formula	space group	functional	states at the Fermi level per eV per atom of its element (Ba 5d)	states at the Fermi level per eV per atom of its element (In 5s)	states at the Fermi level per eV per atom of its element (In 5p)	states at the Fermi level per eV per atom of its element (Sn 5s)	states at the Fermi level per eV per atom of its element (Sn 5p)
BaMgIn$_{2}$Sn intermetallic	Imm2	r²SCAN	0.24	0.069	0.24	0.067	0.20